SrLa2Sc2O7 (I4/mmm); PBE0; unit cell volume (24 atoms) 339.4 Å³
CdHg5Te6 (P3m1); GGA-PBEsol; conventional cell volume 413.3 Å³; number of atoms in the cell 12
Mo2Pt3 (P-3m1, no. 164); MACE-MPA-0 (machine-learned potential); volume of the unit cell (Z = 2) 158.6 Å³
Na2Li2SSe (R3m); GGA-PBEsol; unit cell volume (hexagonal axes) 373.1 Å³; number of atoms in the cell 18
Mo2CoRh3Cu2 (C222, no. 21); SevenNet-l3i5 (machine-learned potential); cell volume V (16 atoms) 215.9 Å³; volume per atom 13.49 Å³
RuCo4Rh4 (Cm); GGA-PBEsol; conventional cell volume 218.3 Å³; number of atoms in the cell 18; volume per atom 12.13 Å³
BaPbTi2O6 (Pmm2, no. 25); SevenNet-l3i5 (machine-learned potential) (remark: doubtful: it relaxed to a cell whose proportions differ from the given one's by over 8%); unit cell volume (Z = 1) 141.7 Å³; volume per atom 14.17 Å³
MgCdSSe (R3m, no. 160); GGA-PBE; cell volume (hexagonal axes) 250.3 Å³; number of atoms in the cell 12; volume per atom 20.86 Å³
jadarite (NaLiHSiB3O8); HSE06 hybrid DFT; unit cell volume (Z = 4) 598.8 Å³
Li2PbMnCl6 (R-3, no. 148); r2SCAN+rVV10; conventional cell volume (hexagonal axes, 30 atoms) 705.4 Å³
Na2SiO3 (Cmc21); optB88-vdW; volume of the unit cell 310.3 Å³; number of atoms in the cell 24; volume per atom 12.93 Å³
TaNbSe5 (Pm); GGA-PBE; volume of the unit cell 201.2 Å³; number of atoms in the cell 7; volume per atom 28.75 Å³